Computed values

Crystal	Symmetry	System	Functional	Remark	Result	lab value
Mn$_{2}$MoGe	Fm$\bar{3}$m	double counting: fixed, bands: r2scan, kelvin: 600	r2SCAN+DMFT at 600 K with a fixed double counting	-	magnetic-ion character at the poorer band edge in DMFT, set to 0 if gapless or if a wide band determines the gap 0.00 %	-
Ba2SrIn2As4	C2/m	+1.6% biaxial strain in the (001) plane	HSE06	-	cell volume per atom 30.9 Å3/atom	-
CuAl$_{2}$AsSe$_{2}$(0 0 1) surface	I$\bar{4}$m2	half a plane of Cu termination above Se, from the bulk band edges	HSE06	-	surface ionisation energy 5.39 eV	-
Y$_{3}$SeBr$_{7}$	P3m1	-	r2SCAN+rVV10	-	basal-plane hole effective mass 12 m_e; m*$_{h}$,∥c 1.4 m_e	-
Co$_{3}$Ga$_{16}$	Ccce	-	r2SCAN	-	DOS(E$_{F}$) 0.21 per eV per atom	-
Ca8RhSn2	C2/m	-	r2SCAN	-	elastic constant C$_{46}$ 3.6 GPa	-
cubic CoGa(110)/rhombohedral KPrS$_{2}$(10$\bar{1}$4)	-	-	r2SCAN+rVV10 with HSE06 band edges	this method failed a lab check: a barrier's change between two metals on one substrate; 4f levels left out	n-type Schottky barrier 0.64 eV; p-type Schottky barrier 2.43 eV	-
LiSi$_{2}$As$_{3}$	Cc	-	r2SCAN shifted to the HSE06 gap	-	refractive index in the long-wavelength limit 3.17; ε$_{inf}$ 10.1; real part of the complex refractive index at 589 nm 3.71; Δn (long-wavelength limit) 0.114; Δn at 589 nm 0.209; photon energy at which the direct absorption coefficient reaches 1 μm⁻¹ 1.60 eV	-
cubic La$_{2}$Zr$_{2}$O$_{7}$(110)/cubic Pt(110) interface	-	-	r2SCAN+rVV10	an idealized interface; this method failed its lab check	clamped-ion interfacial 1/C 3.5 m²/F; frozen-ion interfacial contribution to the equivalent oxide thickness 1.2 angstrom	-
amorphous As35Ge34S31	-	-	r2SCAN with HSE06's shift	a learned potential made the glass; this method failed a lab check: Tauc gap, between like materials	calculated optical band gap E$_{g}$ from the Tauc plot 0.852 eV	-
Mn$_{2}$CoPtNi$_{8}$	P2/m	neutral boron interstitial, 24-atom supercell	PBEsol	-	density of electronic states g(E) within roughly 0.4 eV on either side of the Fermi level 1.282 states/eV per atom; spin polarisation near the Fermi level -0.91 %; total magnetic moment per cell 20.68 μB; largest single-site spin moment (m$_{max}$) 2.814 μB	-
CsSnI4	Cmcm	-	r2SCAN+rVV10	-	density of states at the Fermi energy including spin-orbit interaction 0.25 per eV per atom	-
ordered Sn$_{0.5}$Si$_{0.5}$Se$_{2}$	P$\bar{4}$2c	hole carriers	r2SCAN with spin–orbit coupling	The undoped crystal's own electrons and holes change the coefficient by 10 μV/K or more up to 10¹⁸ per cm³ at 600 K and up to 10¹⁹ at 900 K, and the second set's often at heavier doping and lower temperature too. Those values, of which some even have their sign reversed, hang on the gap, and on giving electrons and holes the same relaxation time. r2SCAN usually makes a gap too narrow. HSE06 gives these bands a gap of 1.22 eV	Seebeck coefficient at room temperature and a carrier concentration of 1e+18 cm⁻³ 681 μV/K; Seebeck coefficient at room temperature and a carrier concentration of 1e+19 cm⁻³ 483 μV/K; Seebeck coefficient at room temperature and a carrier concentration of 1e+20 cm⁻³ 289 μV/K; Seebeck coefficient at room temperature and a carrier concentration of 1e+21 cm⁻³ 113 μV/K	-
CsCuSe	Cmcm	+2.4% strain along [100], no Poisson relaxation	r2SCAN	-	lowest zone-center optical phonon frequency (negative if imaginary) 22.00 cm^-1; mean electronic dielectric constant ε$_{∞}$ 3.967; n$_{avg}$ (long-wavelength limit, mean over directions) 1.992	-
MnPd$_{5}$Sn$_{3}$	P6$_{3}$/mcm	-	r2SCAN	-	Mn-site V$_{zz}$ -2.27 ×10²¹ V/m²; η$_{Q}$(Mn) 0.00; magnitude of e²qQ/h at the Mn site 18.1 MHz; Mn NQR frequency ν$_{NQR}$ (highest line) 5.44 MHz; Sn-site V$_{zz}$ 13.8 ×10²¹ V/m²; η$_{Q}$(Sn) 0.09	-
Rh$_{2}$PdGe$_{2}$	P4/mbm	-	r2SCAN	-	rhodium 4d occupation number per atom 8.4; barycentre of the filled part of the Rh 4d band referenced to the Fermi energy -3.00 eV; palladium 4d occupation number per atom 9.4; barycentre of the filled part of the Pd 4d band referenced to the Fermi energy -2.61 eV; germanium 4s occupation number per atom 1.3; barycentre of the filled part of the Ge 4s band referenced to the Fermi energy -9.92 eV	-
ordered Cd$_{0.5}$Zn$_{0.5}$GeP$_{2}$	I$\bar{4}$	-	r2SCAN	-	heat of formation -0.22 eV/atom	-
Ni$_{2}$Si/diamond(001) metal-semiconductor junction	-	-	r2SCAN with HSE06 band edges	this method failed its lab check	n-type Schottky barrier 4.59 eV; p-type Schottky barrier 0.71 eV	-
α-SnO	P4/nmm	N on O's site	HSE06	-	acceptor level (0/-) above E$_{v}$ 0.11 eV	-
PbSnZn$_{2}$Te$_{4}$	C2/m	-	HSE06	-	lowest zone-center optical phonon frequency (negative if imaginary) -53.48 cm^-1	-
V$_{3}$Ru(0 0 1) surface	Cmcm	d$_{slab}$ = 6.3 Å	HSE06	doubtful: it includes the strain energy of another functional's geometry	surface energy 3.30 J/m^2	-
PbS(100) with a BaNiO₃(112̄0) overlayer	-	-	r2SCAN+rVV10	-	work per unit area to separate the interface into two free surfaces 0.740 J/m^2; shortest film–substrate distance 2.41 angstrom; interface dipole barrier -0.0833 eV	-
ScCoAl2	Cmcm	-	r2SCAN	metallic, and in good metals electrons carry most of the heat	K/G 1.92; speed of sound (longitudinal) 6.80 km s⁻¹; transverse sound velocity 3.77 km s⁻¹; v$_{m}$ 4.20 km s⁻¹; characteristic Debye temperature Θ 499 K; theoretical minimum κ$_{L}$ 1.3 W/m-K	-
nickel nitride (Ni$_{3}$N)	P$\bar{6}$m2	-	PBEsol	-	heat of formation 0.18 eV/atom	Ni3N (P6322): formation enthalpy 0.85 kJ/mol, or 0.0022 eV/atom (298 K)